Computed values

Li$_{3}$SbTe$_{4}$ [I$\bar{4}$2m] by DFT (r2SCAN) (remark: doubtful) -> low-frequency dielectric constant 8.9
amorphous GeTe6 by r2SCAN+rVV10 (remark: a learned potential made the glass; this method failed its lab check; its conductivities tend to be low) -> k$_{AF}$ (T = 600 K) 0.132 W/m·K
Co$_{2}$OSiV$_{3}$ [Fd$\bar{3}$m] by DFT (r2SCAN) -> bulk elastic modulus 255 GPa
Rh6Zn5B [Immm] by DFT (r2SCAN) -> ρλ product along the least favorable axis 11.1 ×10⁻¹⁶ Ω m²
NbNi$_{9}$Sc$_{2}$ [P4/mmm] by DFT (r2SCAN) -> average net Bader charge per Sc atom 1.50 e, average net Bader charge per Nb atom 1.27 e, average net Bader charge per Ni atom -0.48 e
NiO$_{10}$Ta$_{2}$Te$_{2}$ [P$\bar{1}$] by r2SCAN+U shifted to the HSE06 gap -> long-wavelength index of refraction 2.17, high-frequency dielectric constant 4.69, refractive index at 589 nm 2.23, optical anisotropy Δn in the long-wavelength limit 0.157, refractive-index anisotropy at 589 nm 0.176, Abbe coefficient 27
kawazulite (Bi$_{2}$SeTe$_{2}$), +5.4% shear deformation between [11$\bar{2}$0] and [1$\bar{1}$00] by GFN1-xTB (tight binding) -> lowest zone-center optical phonon frequency (negative if imaginary) 41.29 1/cm
Ni2In3 [P-3m1], (01-12) surface, no spin by DFT (r2SCAN) -> WF 4.56 eV